DFT results

At the DFT (r2SCAN) level, LiSrAs (space group #198) shows a net moment of 0.00 μB per atom. According to r2SCAN+U, Sr$_2$VWO$_6$ (space group #14) has a net moment of 0.00 μB per atom. According to DFT (r2SCAN), Na3B5O9 (space group P1) has a net moment of 0.00 μB per atom. According to DFT (r2SCAN), Zn$_2$Mo$_3$O$_8$ (space group #198) has a net moment of 0.00 μB per atom. According to r2SCAN+U, Cs$_2$Co$_3$F$_{12}$ (space group #12) (remark: the magnetic order is undecided) has a net moment of 0.06 μB per atom. At the r2SCAN+rVV10 level, Li$_2$Ge$_3$ON$_4$ (space group #8) shows a net moment of 0.00 μB per atom. According to r2SCAN+U, sodium ferrate (Na$_2$FeO$_4$) (space group #227) has a net moment of 0.00 μB per atom. At the PBE+U level, Ba$_3$PdMnO$_6$ (space group #167) shows a net moment of 0.46 μB per atom. At the DFT (r2SCAN) level, BaAuGa (space group P-6m2) shows a net moment of 0.00 μB per atom. At the DFT (r2SCAN) level, RbNbO$_2$Cl$_2$ (space group #38) shows a net moment of 0.00 μB per atom. At the r2SCAN+rVV10 level, MgAlO(OH)$_3$ (space group #6) shows a net moment of 0.00 μB per atom. At the DFT (r2SCAN) level, LaPtCd$_2$ (space group #63) shows a net moment of 0.00 μB per atom. At the DFT (PBE) level, FeBe$_3$ (space group #221) shows a net moment of 0.40 μB per atom. According to r2SCAN+rVV10, YCuS2 (space group P21/c) has a net moment of 0.00 μB per atom. At the DFT (r2SCAN) level, ScRhGe (space group Pnma) shows a net moment of 0.00 μB per atom. At the DFT (r2SCAN) level, ZrTaN$_2$ (space group #194) shows a net moment of 0.00 μB per atom.